Computed values

r2SCAN predicts that tetragonal Ba2 Ge3 Mg4 Si1 (P-4m2) has an E_above_hull of 47 meV per atom, an E_coh of 3.19 eV per atom, a DOS at the Fermi level of 0.24 per eV per atom, a bare linear specific-heat coefficient γb of 5.8 mJ/(mol K²) and a mass per unit volume of 4.17 g/cm3.

r2SCAN gives orthorhombic Al4 Si9 Sr7 (Fmm2) an E_above_hull of 22 meV per atom, an E_coh of 3.89 eV per atom, a DOS at the Fermi level of 0.32 per eV per atom, a bare linear specific-heat coefficient γb of 15.2 mJ/(mol K²) and a mass per unit volume of 3.21 g/cm3.